Computed values

SnAu4Cu4 in I4/m by DFT (r2SCAN) -> E_hull 86 meV per atom, cohesive energy (E_coh) 3.60 eV atom⁻¹, DOS at the Fermi level 0.32 per eV per atom, bare Sommerfeld coefficient 6.84 mJ/(mol K²), crystal density 13.56 g/cc, formation energy per atom including spin-orbit coupling 0.013 eV atom⁻¹